[DFT-PBEsol] PuIr3B2 (plutonium iridium boride) in P6/mmm, No. 191, +0.8% biaxial strain in the (0001) plane: magnetization M = 0.86 Bohr magnetons per atom
[DFT (r2SCAN)] antiperovskite InNi3N, (310) face, no spin: work function φ = 4.57 eV
[DFT-PBEsol] Ga5N3O3 in Pmm2, No. 25, on the lattice of Al5N3O3: average electron effective mass = 0.24 m0
[DFT (r2SCAN)] CaMg5As4 (calcium magnesium arsenide) in P-3m1, No. 164: cell volume per atom = 22.2 Å^3/atom
[DFT (r2SCAN)] BaLa5In4 in P4/mmm: volume-normalised absorption cross-section of a small spherical particle in water over 400–700 nm = 21 μm²/μm³, volume-normalised absorption cross-section of a small spherical particle in water over 700–1350 nm = 4.6 μm²/μm³
[r2SCAN+rVV10 shifted to the HSE06 gap] FeAt2 in Ibam: refractive index n (λ → ∞) = 2.47, electronic dielectric constant = 6.12, optical anisotropy Δn in the long-wavelength limit = 0.370, Δn(589 nm) = 0.221, direct absorption onset at α = 1 μm⁻¹ = 1.87 eV, theoretical offset of the absorption onset above the band gap = 0.04 eV
[HSE06 + SOC] CdSSe (Se content 87.5%)/ZnCdTe (Zn content 93.75%) heterojunction (substrate: ZnTe(001)): electron barrier from CdS0.125Se0.875 into Zn0.9375Cd0.0625Te = 1.31 eV, hole barrier from CdS0.125Se0.875 into Zn0.9375Cd0.0625Te = -0.837 eV, theoretical band gap of CdS0.125Se0.875 = 1.44 eV, theoretical band gap of Zn0.9375Cd0.0625Te = 1.91 eV
[hybrid DFT (HSE06)] AgRaSCl in P4/nmm, No. 129: ΔHf = -1.50 eV atom⁻¹
[DFT (r2SCAN)] Y6AgS4 (yttrium silver sulfide) in Cmcm, No. 63: free-carrier plasma energy without interband screening = 2.61 eV, minimum Drude plasma frequency over polarization directions = 1.86 eV, lowest plasmon energy = 12.81 eV, −Re(ε)/Im(ε) at a wavelength of 633 nm = 0.70, solar absorptance of an opaque sample = 45 %, VLT (10 nm film) = 53 %
[r2SCAN + SOC] InS (indium sulfide) in I4/mmm, No. 139, holes (remark: The undoped crystal's own electrons and holes change the coefficient by 10 μV/K or more up to 10¹⁹ per cm³ at 600 K and up to 10²⁰ at 900 K, and the second set's often at heavier doping and lower temperature too. Those values, of which some even have their sign reversed, hang on the gap, and on giving electrons and holes the same relaxation time. r2SCAN usually makes a gap too narrow. HSE06 gives these bands a gap of 0.63 eV): thermoelectric power (TEP) at 300 K with doping of 1e+18 per cubic centimetre = 452 μV K⁻¹, thermoelectric power (TEP) at 300 K with doping of 1e+19 per cubic centimetre = 261 μV K⁻¹, thermoelectric power (TEP) at 300 K with doping of 1e+20 per cubic centimetre = 101 μV K⁻¹, thermoelectric power (TEP) at 300 K with doping of 1e+21 per cubic centimetre = 38 μV K⁻¹
[hybrid DFT (HSE06)] half-Heusler NiHoSb: electronic dielectric constant = 15.1, optical refractive index = 3.89, n_max − n_min = 0.000, below-bandgap Fresnel reflectance = 0.349, electronic contribution to the polarizability = 12.2 Å³ per formula unit
[DFT (r2SCAN)] FeIr3 intermetallic in I4/mmm, No. 139, (101) face, top layer a half-occupied layer of Fe, then Ir: magnetic moment within the atomic spheres of the uppermost Fe atoms = 3.33 μ_B
[hybrid DFT (HSE06)] Rb5NbS4Cl2 in Amm2: theoretical lowest direct bandgap = 3.49 eV, theoretical band gap including spin-orbit coupling = 3.49 eV
[HSE06 + SOC] Sn2Be2As3P in C2, No. 5, holes: thermoelectric power (TEP) at 900 K with doping of 1e+18 per cubic centimetre = 598 μV K⁻¹, thermoelectric power (TEP) at 900 K with doping of 1e+19 per cubic centimetre = 404 μV K⁻¹, thermoelectric power (TEP) at 900 K with doping of 1e+20 per cubic centimetre = 225 μV K⁻¹, thermoelectric power (TEP) at 900 K with doping of 1e+21 per cubic centimetre = 95 μV K⁻¹
[DFT (r2SCAN)] Sr8Ir2In intermetallic in C2/m, No. 12: mean Bader charge on strontium atoms = 1.04 e, mean Bader charge on iridium atoms = -2.95 e, mean Bader charge on indium atoms = -2.45 e
[r2SCAN+U+rVV10 shifted to the HSE06 gap] K2VI5 (potassium vanadium iodide) in C2, No. 5: refractive index at 589 nm normal to the bc plane = 2.00, refractive index nb at 589 nm = 2.08, refractive index at 589 nm for light polarized along c = 2.10
[DFT (r2SCAN)] SrRh6Se8 in R-3: worst-axis ρ0λ = 66.1 ×10⁻¹⁶ Ω m²
[r2SCAN+rVV10 with HSE06 band edges] CsErZnSe3 (cesium erbium zinc selenide) in Cmcm, No. 63, Er_{Cs}: no-phonon line energy for hole trapping by the defect in charge state 0 = 1.96 eV, E_rel (h⁺ capture at q = 0) = 0.95 eV, luminescence peak if a centre of charge 0 captures a hole radiatively = 1.01 eV, luminescence band width at 300 K for capture of a hole by the defect with charge 0 = 0.53 eV
[DFT (r2SCAN)] AgPdO5P in P-1, No. 2, at 300 K: κL,a = 2.4 W m-1 K-1, κL along b = 1.6 W m-1 K-1, c-axis lattice thermal conductivity = 2.1 W m-1 K-1
[MACE-MPA-0 (machine-learned potential)] Cr3FeCo4 intermetallic in I4/mmm, No. 139: Hill shear modulus = 107.5 GPa, Hill Young's modulus EH = 273.9 GPa, ν_VRH = 0.274, polycrystalline longitudinal elastic wave velocity vl = 6.357 km/s, speed of sound (shear waves, polycrystal) = 3.547 km/s, Debye temperature derived from elastic moduli = 530.8 K
[DFT (r2SCAN)] Ac5Rh2O12 (actinium rhodium oxide) in C2/m, No. 12 (remark: the magnetic order is undecided): largest atom-resolved magnetic moment = 0.70 μ_B, μ0M = 0.11 T, magnitude of the spin polarisation P at the Fermi energy = 100 %, energetic preference for ferromagnetism over the lowest-lying alternative ordering = -4 meV per magnetic atom
[hybrid DFT (HSE06)] Rb2K2BeAs2 (rubidium potassium beryllium arsenide) in R-3m, No. 166, (11-20) face, 11.4 Å film: E_vac − E_VBM = 2.85 eV
[r2SCAN + SOC] SrGaGeH in P3m1, holes (remark: The undoped crystal's own electrons and holes change the coefficient by 10 μV/K or more up to 10¹⁸ per cm³ at 900 K, and the second set's often at heavier doping and lower temperature too. Those values hang on the gap, and on giving electrons and holes the same relaxation time. r2SCAN usually makes a gap too narrow. HSE06 gives these bands a gap of 0.97 eV): (PF/τ)_max (300 K, abs(S) ≥ 100 μV/K) = 4.7 ×10¹⁰ W/(m K² s), (PF/τ)_max (600 K, abs(S) ≥ 100 μV/K) = 22 ×10¹⁰ W/(m K² s), (PF/τ)_max (900 K, abs(S) ≥ 100 μV/K) = 46 ×10¹⁰ W/(m K² s)
[DFT (LDA)] Rb3ClBr2 in P-3m1, No. 164 (remark: without LO-TO splitting): highest Γ-point phonon frequency = 148 cm^-1